DFT results

## K2MgSnTe4 (I-42m)
r²SCAN+rVV10 results
cell volume: 539.5 Å³
number of formula units Z: 2
volume per atom: 33.72 Å³

## Sn2HfGeN4 (Cm)
PBE results
cell volume (Z = 2): 253.0 Å³

## NaMnO2 (Pmmn)
r²SCAN+U results
cell volume (Z = 2): 86.24 Å³
volume per atom: 10.78 Å³

## CrTi3C2N2 (P-6m2)
r2SCAN results
cell volume (Z = 1): 80.99 Å³
volume per atom: 10.12 Å³

## InS (Fm-3m)
HSE06 results
cell volume (Z = 4): 178.7 Å³
volume per atom: 22.34 Å³

## AlNiP (I4/mmm)
LDA results
cell volume (12 atoms): 153.0 Å³

## ThRu2Ga2 (I4/mmm)
AM05 results
cell volume (10 atoms): 177.7 Å³

## fcc Ir
LDA results
cell volume (4 atoms): 55.26 Å³

## BaLi2O2 (I4_1/amd)
HSE06 results
cell volume: 314.6 Å³
number of atoms in the cell: 20
volume per atom: 15.73 Å³

## NiMoP2 (P6_3/mmc)
PBEsol results
cell volume: 105.0 Å³
number of formula units Z: 2
volume per atom: 13.12 Å³

## ZrAu (P4/nmm)
HSE06 results
cell volume: 79.34 Å³
number of atoms in the cell: 4

## TiAu4In (Pmmm)
r2SCAN results
cell volume: 107.5 Å³
number of atoms in the cell: 6

## Cd3PtGa3Ge2 (P-62m)
r2SCAN results
cell volume: 171.7 Å³
number of atoms in the cell: 9

## Sr2Ni2In (C2/c)
r2SCAN results
cell volume: 472.8 Å³
number of atoms in the cell: 20

## LaRhIn5 (P4/mmm)
PBEsol results
cell volume: 164.3 Å³
number of atoms in the cell: 7

## Pb4CdSnS6 (P-3m1)
PET-MAD-S 1.6 (machine-learned potential) results
cell volume: 302.7 Å³
number of formula units Z: 1

## Sc3ZrPt2 (P4/mmm)
SOGGA11 results
cell volume: 121.0 Å³
number of formula units Z: 1

## C5N4 (R3c)
HSE06+D3 results
cell volume (hexagonal axes, 54 atoms): 809.5 Å³

## Ta4Mo3 (C2/m)
r2SCAN results
cell volume (14 atoms): 236.8 Å³

## SrAsFeMnO6 (R3)
PET-OMat-S (machine-learned potential) results
cell volume (hexagonal axes): 367.9 Å³
number of formula units Z: 3

## In5Al3P4Sb4 (R3m)
r2SCAN results
cell volume (hexagonal axes): 1351 Å³
number of formula units Z: 3

## Sc7O2N5 (P-1)
r2SCAN results
cell volume (Z = 1): 157.2 Å³

## Ba4NdMn3O12 (R-3m)
r²SCAN+U results
cell volume (hexagonal axes): 864.0 Å³
number of atoms in the cell: 60

## LaAs3O8 (Cm)
PBEsol results
cell volume: 301.7 Å³
number of formula units Z: 2